Simulation summary

Within DFT (r2SCAN), HfPt7 in I4/mmm is found to have a unit cell volume of 251.7 Å³ and a number of formula units Z of 2. Sr2ZrPbO6 in P4/m was studied in DFT-PBEsol, where its volume of the conventional unit cell (Z = 1) equals 142.2 Å³. Within BEEF-vdW, LuYRu2Si2 in P4mm is found to have a volume of the conventional unit cell (Z = 1) of 113.4 Å³ and a volume per atom of 18.90 Å³. low cristobalite (silicon dioxide) was studied in DFT-PBEsol, where its conventional cell volume (12 atoms) equals 179.2 Å³. Ba2CdWO6 in I4/m was studied in hybrid DFT (HSE06), where its unit cell volume equals 291.2 Å³ and its number of atoms in the cell equals 20. Fe2Pt4Ni3 in C2/m was studied in PET-OMat-S (machine-learned potential), where its volume of the unit cell equals 232.7 Å³ and its number of atoms in the cell equals 18. Within MACE-MPA-0 (machine-learned potential), CaAg2O2 in I41/amd is found to have a unit cell volume of 322.5 Å³, a number of formula units Z of 4 and a volume per atom of 16.12 Å³. Within DFT (r2SCAN), Ta2WCN2 in Pm is found to have a unit cell volume of 68.14 Å³ and a number of atoms in the cell of 6. Li4Hg3Pb in P4/mmm was studied in r2SCAN+rVV10, where its conventional cell volume equals 148.4 Å³ and its number of atoms in the cell equals 8. Within DFT-PBEsol, Y4C2SbAs in P-6m2 is found to have a unit cell volume (Z = 1) of 164.5 Å³. Pt3Ni4 in R3m was studied in MEAM (force field), where its unit cell volume (hexagonal axes, 21 atoms) equals 272.7 Å³ and its volume per atom equals 12.98 Å³. Within DFT (r2SCAN), UCo3B2 in P6/mmm is found to have a unit cell volume (6 atoms) of 63.90 Å³. Within r2SCAN+rVV10, Sr2H2IBr in P4mm is found to have a unit cell volume of 141.6 Å³ and a number of formula units Z of 1. Within DFT-PBEsol, Au5Ag3Sn8 in P-3m1 is found to have a unit cell volume (Z = 1) of 358.9 Å³. CdSn2ZnTe4 in P-1 was studied in DFT-PBEsol, where its unit cell volume equals 221.6 Å³, its number of atoms in the cell equals 8 and its volume per atom equals 27.70 Å³. Within vdW-DF-cx, HfTiH2 in Pm is found to have a unit-cell volume (12 atoms) of 132.9 Å³. BiTe in Fm-3m was studied in hybrid DFT (HSE06), where its unit cell volume (Z = 4) equals 264.8 Å³. Within DFT (r2SCAN), CoNi2Ge2 in C2/c is found to have a unit cell volume (40 atoms) of 496.8 Å³ and a volume per atom of 12.42 Å³. Cs2CdSnTeSe3 in Cm was studied in DFT (r2SCAN), where its cell volume V equals 573.7 Å³ and its number of formula units Z equals 2. Within DFT (r2SCAN), tetragonal lead titanium oxide is found to have a unit cell volume of 65.24 Å³ and a number of formula units Z of 1. Al2Ga3P3Se3 in Pm was studied in hybrid DFT (HSE06), where its unit cell volume equals 247.9 Å³ and its number of atoms in the cell equals 11. ordered InP0.75As0.25 in Amm2 was studied in MACE-MPA-0 (machine-learned potential), where its cell volume V (16 atoms) equals 437.8 Å³. Within DFT (r2SCAN), LaTi4Sb12 in Im-3 is found to have a volume of the conventional unit cell of 936.7 Å³ and a number of formula units Z of 2. spinel disodium tungstate was studied in r2SCANh, where its cell volume V equals 747.0 Å³ and its number of formula units Z equals 8.